DFT results

When monoclinic Nb6O in No. 12 is calculated with r2SCAN, the orbital-resolved DOS at EF for Nb 4d (eV⁻¹ per Nb atom) is 0.62 and the orbital-resolved DOS at EF for O 2p (eV⁻¹ per O atom) is 0.038.